Computed values

## Al2 Ta1 Ti1 in P4/mmm, #123
BLYP results
unit cell volume: 68.23 Å³
number of formula units Z: 1

## Li3Sb in Fm-3m
DFT (PBE) results
unit cell volume: 282.8 Å³
number of formula units Z: 4